Calculated properties

compound, symmetry, functional, remark, result
cubic HgTe, "F-43m, No. 216", r2SCAN meta-GGA, doubtful, cell volume 284.8 Å³; number of formula units Z 4; volume per atom 35.60 Å³
Zn2SeTe, "R3m, No. 160", Stillinger-Weber (force field), -, unit cell volume (hexagonal axes) 307.7 Å³; number of formula units Z 3; volume per atom 25.64 Å³
InSr2CsCl6, "R3, No. 146", r2SCAN+rVV10, -, unit cell volume (hexagonal axes) 1021 Å³; number of formula units Z 3
Mn3MgSTe3, "C2, No. 5", PET-OMat-S (machine-learned potential), doubtful, cell volume V 479.4 Å³; number of atoms in the cell 16
NiAs-type TiS, -, PET-MAD-S 1.6 (machine-learned potential), -, cell volume 59.67 Å³; number of atoms in the cell 4
Bi2Sr4PN, "Amm2, No. 38", r2SCAN+D3(BJ), -, cell volume 483.6 Å³; number of atoms in the cell 16
CuPd2Hf, "P4/mmm, No. 123", r2SCAN meta-GGA, -, volume of the conventional unit cell 62.41 Å³; number of formula units Z 1
Pt2Tc4H, "Cm, No. 8", r2SCAN meta-GGA, -, volume of the conventional unit cell 177.2 Å³; number of formula units Z 2
hexagonal CrSi2, -, r2SCAN+rVV10, -, unit cell volume 103.8 Å³; number of atoms in the cell 9; volume per atom 11.53 Å³
ZnO, "P42/mnm, No. 136", RPBE, -, unit cell volume (8 atoms) 107.9 Å³
Bi3Sb2S, C2/m, PET-OMat-S (machine-learned potential), -, unit cell volume (Z = 2) 365.8 Å³; volume per atom 30.48 Å³
SnMg6O8, "Fm-3m, No. 225", DFT (PBEsol), -, volume of the conventional unit cell (Z = 4) 624.0 Å³